Computed values

Within DFT (r2SCAN), KCo2S2 [I4/mmm] (remark: the magnetic order is undecided) is found to have a net moment of 0.00 μB per formula unit.
Cr2Ge2Sc [I4/mmm, No. 139] was studied in PBEsol+U, where its net moment equals 0.00 μB per formula unit.
Within PBEsol+SOC, MgMnO6Te [P312, No. 149] (remark: not the ground state) is found to have a net moment of 3.00 μB per formula unit.
Within rev-vdW-DF2, BPt2 [P63/mmc, No. 194] is found to have a net moment of 0.00 μB per formula unit.
Within DFT (r2SCAN), double perovskite Ba2CoMoO6 is found to have a net moment of 0.00 μB per formula unit.
Within LAK, L12 FePd3 is found to have a net moment of 4.39 μB per formula unit.
BaZr2IrTe6 [C2/m] was studied in DFT (r2SCAN), where its net moment equals 0.00 μB per formula unit.
Within vdW-DF-cx, B2 GaRu [Pm-3m, No. 221] is found to have a net moment of 0.00 μB per formula unit.
Within r²SCAN+rVV10, PdRa3Se5 [P21/m, No. 11] is found to have a net moment of 0.00 μB per formula unit.
Nb2PtTe6 [C2/m] was studied in r²SCAN+rVV10, where its net moment equals 0.00 μB per formula unit.
AlFeLa2O6 [P4/mmm, No. 123] was studied in DFT (PBEsol) (remark: another spin order may be lower), where its net moment equals 2.32 μB per formula unit.
Within DFT (r2SCAN), BRh6Ti2 [Fm-3m, No. 225] is found to have a net moment of 0.00 μB per formula unit.
Within hybrid DFT (HSE06), Br2CsInO3Te [P-1, No. 2] is found to have a net moment of 0.00 μB per formula unit.
Co3Ge2Ni2Si3 [Cmmm, No. 65] was studied in DFT-LDA (remark: another spin order may be lower), where its net moment equals 0.57 μB per formula unit.
Hf3Ir3Ge2Sb [P-62m] was studied in DFT (r2SCAN), where its net moment equals 0.00 μB per formula unit.
Within DFT (r2SCAN), La2Pd2CuAl5 [Ibam] is found to have a net moment of 0.00 μB per formula unit.